First-principles data

DFT (r2SCAN) predicts that Tl₃InZr₂O₁₀ [P2₁/m] has a volume of the unit cell of 436.5 Å³, a number of formula units Z of 2 and a volume per atom of 13.64 Å³.
DFT-PBEsol gives HfV₂TiO₈ [Pm] a cell volume V (12 atoms) of 199.3 Å³ and a volume per atom of 16.61 Å³.
r2SCAN+rVV10 gives Zn₅Te₄Se [P3m1] a unit cell volume of 539.6 Å³, a number of formula units Z of 2 and a volume per atom of 26.98 Å³.
DFT (r2SCAN) gives Zr₂B [Cmcm] a cell volume (12 atoms) of 202.6 Å³.